Calculated properties

We ran PBE+U on Co2Sr2O5 (Cc, no. 9) and found that its conventional cell volume (Z = 4) is 493.6 Å³. When RuIrW2 (P4/mmm, no. 123) is calculated with MS-PBEl, the unit cell volume (Z = 1) is 58.76 Å³.